First-principles data

r2SCAN run on tetragonal intermetallic SrLa₂Au₃ (space group P4/mmm) finished: interband ε2 (3 eV) = 3.7, interband ε2 (5 eV) = 7.7
r2SCAN run on tetragonal CaPd₄Si₄ (calcium palladium silicide) (space group P4₂/nmc) finished: interband ε2 (3 eV) = 11, interband ε2 (5 eV) = 6.6
r2SCAN run on orthorhombic intermetallic Pd₂CuAg₅ (space group Pbam) finished: interband ε2 (3 eV) = 9.2, interband ε2 (5 eV) = 3.9
r2SCAN run on Ni2Cu6Au (space group R-3m) finished: interband ε2 (0.5 eV) = 56, interband ε2 (0.75 eV) = 45, interband ε2 (1 eV) = 33, interband ε2 (1.25 eV) = 28, interband ε2 (1.5 eV) = 27, interband ε2 (2 eV) = 21
r2SCAN run on hexagonal intermetallic YIrIn (space group P-62m) finished: interband ε2 (3 eV) = 17, interband ε2 (5 eV) = 8.9
r2SCAN run on BaPt6Si4 (space group P1) finished: interband ε2 (3 eV) = 12, interband ε2 (5 eV) = 7.4
r2SCAN run on tetragonal Mn₂GaGe (manganese gallium germanide) (space group I4mm) finished: interband ε2 (3 eV) = 16, interband ε2 (5 eV) = 11
r2SCAN run on monoclinic Sc₆As₂PTe₃ (space group C2/m) finished: interband ε2 (3 eV) = 9.0, interband ε2 (5 eV) = 9.2
r2SCAN run on monoclinic Pt₂SnGe₂ (platinum tin germanide) (space group C2/m) finished: interband ε2 (3 eV) = 18, interband ε2 (5 eV) = 8.4
r2SCAN run on monoclinic intermetallic SrRuZn₃ (space group C2/m) finished: interband ε2 (3 eV) = 11, interband ε2 (5 eV) = 5.8
r2SCAN run on orthorhombic VWB₂ (vanadium tungsten boride) (space group Pmc2₁) finished: interband ε2 (3 eV) = 14, interband ε2 (5 eV) = 11
r2SCAN run on rhombohedral ZnMnN (zinc manganese nitride) (space group R3m) finished: interband ε2 (3 eV) = 13, interband ε2 (5 eV) = 8.3
r2SCAN run on tetragonal intermetallic Ti₅Fe₄Cu (space group P4/mmm) finished: interband ε2 (0.5 eV) = 56, interband ε2 (0.75 eV) = 37, interband ε2 (1 eV) = 28, interband ε2 (1.25 eV) = 25, interband ε2 (1.5 eV) = 21, interband ε2 (2 eV) = 25
r2SCAN run on tetragonal intermetallic BaMg₂AuGa (space group I4mm) finished: interband ε2 (0.5 eV) = 46, interband ε2 (0.75 eV) = 32, interband ε2 (1 eV) = 31, interband ε2 (1.25 eV) = 36, interband ε2 (1.5 eV) = 23, interband ε2 (2 eV) = 17
r2SCAN run on rhombohedral intermetallic MgTiNi₂Sn₂ (space group R3m) finished: interband ε2 (3 eV) = 19, interband ε2 (5 eV) = 9.6
r2SCAN+rVV10 run on rhombohedral Y₂SnTe (yttrium tin telluride) (space group R-3m) finished: interband ε2 (3 eV) = 9.3, interband ε2 (5 eV) = 8.2